crystal  space group  functional  result
BaHfWO6  Pna21  r²SCAN  unit-cell volume 510.1 Å³; number of atoms in the cell 36
Y$_2$Ni$_2$Te  P-6m2, no. 187  optPBE-vdW  unit cell volume 113.1 Å³; number of formula units Z 1
As$_2$Pd  I4/mmm, no. 139  vdW-DF-C09  unit cell volume 106.7 Å³; number of formula units Z 2; volume per atom 17.79 Å³
Li7MgSi2  P21/m  PBE  volume of the unit cell 315.6 Å³; number of atoms in the cell 20; volume per atom 15.78 Å³
boron nitride  Imm2, no. 44  r²SCAN  volume of the unit cell (20 atoms) 212.0 Å³
Ni2Cu2Sn3  Amm2  PBEsol  unit-cell volume 231.6 Å³; number of atoms in the cell 14
LaMoO$_3$  R-3c, no. 167  r²SCAN  unit cell volume (hexagonal axes, 30 atoms) 393.6 Å³
Rb$_2$KInI$_3$Br  Pm, no. 6  r²SCAN  unit cell volume 361.1 Å³; number of atoms in the cell 8
WRhPt  I4mm, no. 107  PET-OMat-S (machine-learned potential)  unit cell volume 91.17 Å³; number of atoms in the cell 6
yttrium orthovanadate  Cmcm, no. 63  SG4  volume of the unit cell (24 atoms) 356.0 Å³
LaCo$_8$Si$_5$  I4/mcm, no. 140  r²SCAN  unit cell volume 698.9 Å³; number of atoms in the cell 56
MgTiGaB3  P-3m1  r²SCAN  volume of the unit cell (Z = 2) 133.3 Å³
Cd$_2$HgC$_3$N$_6$  C2/m, no. 12  PET-OMat-S (machine-learned potential)  cell volume V 338.1 Å³; number of atoms in the cell 24; volume per atom 14.09 Å³
LiCaSn  P6$_3$/mmc, no. 194  PBEsol  volume of the conventional unit cell (Z = 2) 154.6 Å³
Li$_2$HfWSe$_6$  R3, no. 146  PET-MAD-S 1.6 (machine-learned potential)  conventional cell volume (hexagonal axes) 655.7 Å³; number of formula units Z 3
Ca2ScSe3  Immm  MS-PBEl  volume of the unit cell (12 atoms) 295.3 Å³
BaCaCuAl  R3m, no. 160  PET-OMat-S (machine-learned potential)  unit-cell volume (hexagonal axes, Z = 3) 399.4 Å³
PbSn$_4$S$_5$  I4/mmm, no. 139  PBEsol  unit cell volume 482.1 Å³; number of atoms in the cell 20
In$_4$AsP$_3$  Pmn2$_1$, no. 31  r²SCAN+rVV10  conventional cell volume 417.8 Å³; number of formula units Z 2; volume per atom 26.11 Å³
ZrRu$_2$O$_6$  P6$_3$/mcm, no. 193  r²SCAN  cell volume (Z = 2) 205.4 Å³
Mg$_3$MoP$_4$  Pmn2$_1$, no. 31  HSE06  cell volume V 377.4 Å³; number of atoms in the cell 16
SrMnOS  Pmmm, no. 47  PET-OMat-S (machine-learned potential)  unit-cell volume (4 atoms) 84.00 Å³; volume per atom 21.00 Å³
hafnium germanate  I4$_1$/amd, no. 141  MACE-MPA-0 (machine-learned potential)  cell volume V 284.6 Å³; number of atoms in the cell 24
CuPt-ordered Ga2PAs  R3m  r²SCAN+D3(BJ)  cell volume V (hexagonal axes) 256.8 Å³; number of atoms in the cell 12
Ag12Al5Zn  P-62m  GAM  volume of the conventional unit cell (18 atoms) 311.2 Å³; volume per atom 17.29 Å³
Ti$_6$VFe$_5$N$_2$  R-3m, no. 166  r²SCAN  cell volume (hexagonal axes) 1049 Å³; number of formula units Z 6
LiCa$_7$Mg$_{16}$F$_{48}$  P1, no. 1  r²SCAN0  unit-cell volume 915.8 Å³; number of atoms in the cell 72; volume per atom 12.72 Å³
Zr$_3$CrCo$_8$  R3m, no. 160  r²SCAN  unit cell volume (hexagonal axes, Z = 3) 487.8 Å³
CuPt-type InGaP$_2$  -  HSE06  cell volume V (hexagonal axes) 276.0 Å³; number of formula units Z 3; volume per atom 23.00 Å³
HfMoSe₂Te₂  P6̄m2, No. 187  optB88-vdW  unit-cell volume 152.3 Å³; number of formula units Z 1; volume per atom 25.38 Å³
Ba$_3$ScAlBi$_4$  Cm, no. 8  PBEsol  unit cell volume 651.5 Å³; number of formula units Z 2
Hg$_4$AgPd$_4$  I4/mmm, no. 139  PBEsol  volume of the conventional unit cell 310.4 Å³; number of formula units Z 2; volume per atom 17.25 Å³